DFT results

## Na5PS (P4/mmm)
GW (G0W0 from r2SCAN) results
computed lowest direct band-gap energy E_dir: 2.033 eV

## tetragonal MnNi2AuN (#123)
r²SCAN results
reflectivity at 450 nm: 47 %
reflectivity at 550 nm: 48 %
reflectivity at 633 nm: 48 %
reflectivity at 650 nm: 48 %

## orthorhombic LuOsB4 (#55)
r²SCAN results
optical absorption per unit volume of a small spherical particle in water between 400 and 700 nm: 11 μm²/μm³
optical absorption per unit volume of a small spherical particle in water between 700 and 1350 nm: 6.8 μm²/μm³

## orthorhombic La3CoSi2 (#62)
r²SCAN results
electronic density of states at the Fermi level N(EF): 0.37 per eV per atom

## monoclinic neodymium(III) iodate (Nd(IO3)3) (#14), F_O center, site multiplicity 4, Wyckoff letter e, coordinates 0.13 0.6 0.49
r2SCAN with HSE06 band edges results
remark: further charges may be stable
ZPL (h⁺ capture at q = -1): 2.63 eV
relaxation energy E_rel (hole capture, initial charge -1): 0.96 eV
average phonon energy ⟨ħω⟩ for hole trapping at a defect of charge -1: 50 meV
HR factor S, lower limit (h⁺ capture, charge state -1): 19.4
ΔEb (classical, nonradiative hole capture, q = -1): 0.72 eV
PL peak position for radiative hole capture by the -1 charge state: 1.67 eV

## cubic Co8MnS8 (#225)
r²SCAN results
density ρ: 5.18 g/cc

## hexagonal NdAuGe (#186)
r²SCAN results
ε″ (interband, 0.5 eV): 7.7
ε″ (interband, 0.75 eV): 7.5
ε″ (interband, 1 eV): 10
ε″ (interband, 1.25 eV): 51
ε″ (interband, 1.5 eV): 38
ε″ (interband, 2 eV): 21

## MgCdZnO3 (P21)
r²SCAN results
density ρ: 5.29 g/cc
ΔE vs. competing phases: 59 meV atom⁻¹
atomisation energy per atom: 4.03 eV/atom

## orthorhombic CoReO4 (#65)
r2SCAN+U results
Co 3d PDOS per atom integrated over occupied states: 7.1
centre of gravity of the occupied Co 3d states with respect to the top of the valence band: -3.13 eV
Re 5d PDOS per atom integrated over occupied states: 4.1
centre of gravity of the occupied Re 5d states with respect to the top of the valence band: -5.19 eV
O 2p PDOS per atom integrated over occupied states: 4.9
centre of gravity of the occupied O 2p states with respect to the top of the valence band: -4.27 eV

## ZnCN2 (I-42d), Cu on Zn's site
DD-RSH-CAM results
remark: further charges may be stable
ZPL (h⁺ capture at q = -1): 4.25 eV
relaxation energy E_rel (hole capture, initial charge -1): 0.71 eV
average phonon energy ⟨ħω⟩ for hole trapping at a defect of charge -1: 130 meV
HR factor S, lower limit (h⁺ capture, charge state -1): 5.5
ΔEb (classical, nonradiative hole capture, q = -1): 4.42 eV
PL peak position for radiative hole capture by the -1 charge state: 3.54 eV

## orthorhombic In6GaBi2 (#38)
r2SCAN+rVV10 results
spectral extent of optical hyperbolicity: 0.00 eV
avg. Im ε_inter for λ from 800 to 2500 nm: 83

## TaW5 (Cmmm)
PBEsol results
bulk modulus K: 304 GPa

## GeSi6C7 (R3m)
PBEsol results
electron effective mass m*: 0.41 m₀

## cubic Ti2FePd (#225)
r²SCAN results
net magnetic moment μ: 0.03 μB per atom

## tetragonal SrCuBi2 (#139)
r2SCAN+rVV10 results
Cu 3d PDOS per atom integrated over occupied states: 9.8
centre of gravity of the occupied Cu 3d states with respect to the Fermi energy: -2.94 eV
Bi 6s PDOS per atom integrated over occupied states: 1.8
centre of gravity of the occupied Bi 6s states with respect to the Fermi energy: -10.82 eV
Bi 6p PDOS per atom integrated over occupied states: 3.9
centre of gravity of the occupied Bi 6p states with respect to the Fermi energy: -2.32 eV

## tetragonal NiAu3 (#123), -1.5% isotropic strain within the (001) plane
HSE06 results
lowest optical-branch frequency at the BZ center (negative for an imaginary mode): 72.11 cm-1

## cubic CeEuCoH6 (#216)
r²SCAN results
Eu 4f PDOS per atom integrated over occupied states: 6.9
centre of gravity of the occupied Eu 4f states with respect to the top of the valence band: -0.37 eV
Co 3d PDOS per atom integrated over occupied states: 7.8
centre of gravity of the occupied Co 3d states with respect to the top of the valence band: -2.73 eV
H 1s PDOS per atom integrated over occupied states: 1.2
centre of gravity of the occupied H 1s states with respect to the top of the valence band: -5.36 eV

## TaW17MoS35 (Cm)
optB86b-vdW results
remark: the magnetic order is undecided
largest site-resolved magnetic moment: 0.68 μ_B
μ0M: 0.01 T

## orthorhombic InAlS3 (#36)
r2SCAN+rVV10 and r2SCAN results
frequency of the strongest Raman-active phonon: 325 cm-1
percentage contribution of the strongest mode to the total integrated Raman intensity: 32
scattering efficiency per unit path length and solid angle of the strongest Raman peak: 1400 ×10⁻⁹ per cm per sr
summed Raman efficiency ΣS_i (all peaks): 4300 ×10⁻⁹ per cm per sr
average electronic permittivity εel: 5.99

## monoclinic C2H5N4O3PZn (#14)
r2SCAN+rVV10 shifted to the HSE06 gap results
refractive index n (λ → ∞): 1.66
ion-clamped dielectric constant: 2.75
refractive index at 589 nm: 1.68
birefringence in the long-wavelength limit: 0.192
birefringence at 589 nm: 0.209
V-number: 40

## hexagonal SmMn6Ge6 (#191)
r²SCAN results
avg. Bader vol. (Sm): 16.4 Å³
avg. Bader vol. (Mn): 11.9 Å³
avg. Bader vol. (Ge): 17.4 Å³

## antifluorite dicalcium silicide
r²SCAN results
volume: 30.7 A^3/atom

## monoclinic Sn5Ge4Si3 (#6), neutral V_Ge center (next to 2 Si and 2 Sn), 24 atoms per supercell, pure elements as reference
LDA results
remark: doubtful: it includes the strain energy of another functional's geometry
defect formation enthalpy ΔHf: 1.48 eV

## Sn-doped WSi2(110)/Si(111) interface (Sn on Si site), 1.95·10¹⁴ at./cm²
HSE06 results
remark: an idealized interface; the same calculation in r2SCAN failed its lab check
n-SBH shift relative to the undoped interface: -0.16 eV